According to r2SCAN meta-GGA, AuMn3N in Pm-3m, No. 221 has a mean Bader charge on manganese atoms of 1.02 e, a mean Bader charge on gold atoms of -1.42 e and a mean Bader charge on nitrogen atoms of -1.65 e. According to r2SCAN meta-GGA, Cu3In2PdZr2 in P-4m2, No. 115 has a mean Bader charge on zirconium atoms of 1.52 e, a mean Bader charge on palladium atoms of -1.14 e, a mean Bader charge on copper atoms of -0.64 e and a mean Bader charge on indium atoms of 0.01 e. According to r²SCAN+rVV10, elpasolite Br6Cs2LiY has a mean Bader charge on cesium atoms of 0.86 e, a mean Bader charge on lithium atoms of 0.91 e, a mean Bader charge on yttrium atoms of 2.08 e and a mean Bader charge on bromine atoms of -0.79 e. According to r2SCAN meta-GGA, BPt3Y in P4mm, No. 99 has a mean Bader charge on yttrium atoms of 1.91 e, a mean Bader charge on platinum atoms of -0.76 e and a mean Bader charge on boron atoms of 0.37 e. According to r2SCAN meta-GGA, NiCuSn2 in P21/m has a mean Bader charge on nickel atoms of -0.45 e, a mean Bader charge on copper atoms of -0.22 e and a mean Bader charge on tin atoms of 0.34 e. At the r²SCAN+U level, Ca2CrNb2O8 in P-1, No. 2 shows a mean Bader charge on calcium atoms of 1.59 e, a mean Bader charge on chromium atoms of 1.54 e, a mean Bader charge on niobium atoms of 2.80 e and a mean Bader charge on oxygen atoms of -1.29 e. At the r2SCAN meta-GGA level, BCoW in Pnma, No. 62 shows a mean Bader charge on tungsten atoms of 1.00 e, a mean Bader charge on cobalt atoms of -0.18 e and a mean Bader charge on boron atoms of -0.82 e. At the r2SCAN meta-GGA level, AmNaO4Ti in P21/m, No. 11 shows a mean Bader charge on sodium atoms of 0.89 e, a mean Bader charge on americium atoms of 2.05 e, a mean Bader charge on titanium atoms of 2.27 e and a mean Bader charge on oxygen atoms of -1.30 e. At the r2SCAN meta-GGA level, InOSc3 in Cm, No. 8 shows a mean Bader charge on scandium atoms of 1.24 e, a mean Bader charge on indium atoms of -2.07 e and a mean Bader charge on oxygen atoms of -1.53 e. At the r2SCAN meta-GGA level, CuIrPtZr in Pmmm, No. 47 shows a mean Bader charge on zirconium atoms of 1.84 e, a mean Bader charge on iridium atoms of -0.94 e, a mean Bader charge on platinum atoms of -0.98 e and a mean Bader charge on copper atoms of 0.09 e. At the r2SCAN meta-GGA level, Mg9Pt4Sc11 in Cmmm, No. 65 shows a mean Bader charge on scandium atoms of 1.19 e and a mean Bader charge on platinum atoms of -3.13 e. According to r2SCAN meta-GGA, F9Na2Nb3 in C2/m, No. 12 has a mean Bader charge on sodium atoms of 0.93 e, a mean Bader charge on niobium atoms of 1.66 e and a mean Bader charge on fluorine atoms of -0.76 e.